Simulation summary

hexagonal YRh3B2 (space group P6/mmm) | PBEsol+DMFT | electronic heat capacity coefficient γ: 5.670 mJ/(mol K²)